Computed values

When hexagonal LiSnP (P6_3mc, #186) is calculated with r²SCAN, the unit cell volume (6 atoms) is 147.2 Å³.

When La3Pd8Au (R3m) is calculated with r²SCAN, the unit cell volume (hexagonal axes) is 695.5 Å³, the number of formula units Z is 3 and the volume per atom is 19.32 Å³.

We ran r²SCAN on tetragonal Sr2MnReO6 (I4/mmm, #139) and found that its unit cell volume (Z = 4) is 496.8 Å³.

When tetragonal MoCuAl2 (P4/mmm, #123) is calculated with MS2, the unit cell volume (4 atoms) is 55.40 Å³.

We ran PBEsol on orthorhombic Zn3WN4 (Pmn2_1, #31) and found that its unit cell volume (Z = 2) is 193.7 Å³.

When cubic calcium metagermanate perovskite (Pm-3m, #221) is calculated with HISS, the unit cell volume (Z = 1) is 51.07 Å³.

We ran HSEsol on orthorhombic Ba2MgS3 (Pnma, #62) and found that its unit cell volume (Z = 4) is 642.0 Å³ and its volume per atom is 26.75 Å³.

We ran HSE06+D3 on monoclinic TiS2Cl2 (C2/m, #12) and found that its unit cell volume is 405.6 Å³ and its number of formula units Z is 4.